First-principles data

* AgMgBr4 (space group P-1): DFT-HSE06 calculated band gap 1.0 eV
* CsF₂ (space group I4/mmm, tetragonal): DFT-r2SCAN electron mass (in the ab plane) 49 m_e, electron mass (along c) 16 m_e